DFT results

formula  space group  method  CIE L*  CIE a*  color parameter b*  chroma (C*_ab)
ZrMnNiSi2  I-4m2  r²SCAN  75  2  2  3
Ni9PdAl2  P4/mmm  r²SCAN  85  -1  3  3
Cu2SrGeSi  No. 107  r²SCAN  68  -3  -3  4
La4O3N  No. 65  r²SCAN  81  -1  79  79
Ga3ZnBa  No. 119  r²SCAN  80  -2  -1  2
Os2ReLa2B5  No. 5  r²SCAN  74  -1  3  3
Sn3Sc5Se  No. 193  r²SCAN  75  1  4  4
RhMg3La  No. 11  r²SCAN  82  0.00  4  4
Sn3Pt4YSr2  No. 115  r²SCAN  76  -1  8  8
C15 Co2Y  -  r²SCAN  81  -6  5  7
Ga8Ag2Pd  No. 12  r²SCAN  90  -1  1  1
Be3Cu4Sc2  No. 69  r²SCAN  76  2  4  5
Rh4Mg7Ca3  No. 12  r²SCAN  83  1  3  3
Au2PtLa5  No. 55  r²SCAN  84  -2  9  9
GaZn2PdLa  No. 44  r²SCAN  79  4  3  5
Ni12Hf2P7  No. 174  r²SCAN  73  0.00  5  5
ZnCuNiBa  No. 160  r²SCAN  80  2  2  2
AgPtPd6  No. 123  r²SCAN  86  1  3  3
Zn3Co2Sr  No. 191  r²SCAN  83  -2  10  10
GaIrNiCo  No. 216  r²SCAN  79  7  12  13
BaLaAu2  P21/m  r²SCAN  77  -2  21  21
Zn13Li  No. 226  r²SCAN  87  1  -2  2
AlAg2  No. 62  r²SCAN  85  2  2  3
Al3CuPt4  No. 139  r²SCAN  76  6  2  6